[r2SCAN+rVV10] LaPtSb (space group F-43m): total spin moment = 0.00 μB per formula unit